DFT results

According to DFT (r2SCAN), TaNbO5 in C2/m, monoclinic has a unit cell volume (Z = 4) of 386.6 Å³.

At the r2SCAN+rVV10 level, KNaHg2F6 in R3 shows a unit-cell volume (hexagonal axes) of 479.4 Å³, a number of atoms in the cell of 30 and a volume per atom of 15.98 Å³.